Calculated properties

the study of adsorption in HSE06+D4 (starting from r2SCAN+rVV10's structures) run on Na2HfTe3 in C2/m, (10-1) facet, slab: large finished: CO adsorption energy (HSE06+D4) = -0.85 eV